Computed values

Within r²SCAN, Ti$_{3}$SbN [Imma, orthorhombic] is found to have a cell volume V of 293.0 Å³ and a number of atoms in the cell of 20.
Within MACE-MPA-0 (machine-learned potential), BaOsGeO$_{6}$ [P$\bar{3}$1c, trigonal] is found to have a cell volume of 273.8 Å³ and a number of formula units Z of 2.
Ba$_{2}$La$_{2}$Se$_{5}$ [Cmce, orthorhombic] was studied in r²SCAN+rVV10, where its unit cell volume (36 atoms) equals 1086 Å³ and its volume per atom equals 30.18 Å³.
Co$_{2}$Ni$_{4}$CuPt$_{3}$ [C2, monoclinic] was studied in GGA-PBEsol, where its cell volume (20 atoms) equals 240.6 Å³.